When NaLiMgO2 (P3m1, no. 156) is calculated with r2SCAN, the heat of formation is -2.15 eV atom⁻¹.

We ran revTPSS on SrMgAg5 (I-4m2, no. 119) and found that its heat of formation is -0.16 eV atom⁻¹.

We ran r2SCAN+rVV10 on PtCr2Se6 (P-31m, no. 162) and found that its heat of formation is -0.56 eV atom⁻¹.

We ran r2SCAN+U+rVV10 on TiAsO3 (Pmm2, no. 25) and found that its heat of formation is -2.27 eV atom⁻¹.

We ran vdW-DF-cx on Sc2IrAg (P4/mmm, no. 123) (remark: doubtful: it includes the strain energy of another functional's geometry) and found that its heat of formation is -0.71 eV atom⁻¹.

When ScMg3Co8 (P3m1) is calculated with r2SCAN, the heat of formation is -0.07 eV atom⁻¹.

We ran r2SCAN on ordered Mo0.5W0.5O3 (P4/n, no. 85) and found that its heat of formation is -2.17 eV atom⁻¹.

We ran r2SCAN on Y2NH3 (Pn-3m, no. 224) and found that its heat of formation is -0.97 eV atom⁻¹.